Computed values

r²SCAN+rVV10 run on Ag1 Na1 Pu1 Se3 (Cmcm) finished: net spin moment = 0.00 Bohr magnetons per atom
GGA-PBEsol run on Cu2 In1 (C2/m) finished: average volume per atom = 14.8 Å3/atom
r²SCAN+rVV10 run on orthorhombic ZnSb(010)/antiferroelectric PbZrO₃(100) interface finished: ideal work of separation = 0.45 J m-2, minimum atom–atom distance between film and substrate = 1.92 Å, interface dipole Δ = 0.30 eV
r²SCAN with the coupling to phonons run on Sc3AlB (Pm-3m), spin-orbit: if heavy finished: linear specific heat coefficient γ_el (r2SCAN, incl. any SOC correction) = 21.55 mJ/(mol K²)